We ran r2SCAN with HSE06 band edges on a Ga antisite on the S site (Ga_S) in Y₃GaS₆ (Cmc2₁) (Wyck. 4a, frac. coords. 0 0.46 0.77) (remark: further charges may be stable) and found that its 0–0 transition energy for electron capture starting from charge state +2 is 1.55 eV, its Franck–Condon shift for electron capture at charge +2 is 0.44 eV, its average phonon energy ⟨ħω⟩ for electron trapping at a defect of charge +2 is 25 meV, its lower bound on the Huang–Rhys factor S for electron capture in charge state +2 is 17.9, its classical energy barrier to non-radiative electron capture by the defect in charge state +2 is 0.69 eV and its luminescence band maximum for radiative capture of an electron by the defect with charge +2 is 1.11 eV.

We ran r2SCAN on yttrium zirconate (Fd3̄m) and found that its calculated bandgap energy is 3.4 eV.